DFT results

Formula  Space group  System  Theory  Electronic heat capacity coefficient γ [mJ/(mol K²)]
NiPdZn2As2  P-4m2  -1.5% uniaxial strain along [100]  PBEsol+DMFT  5.412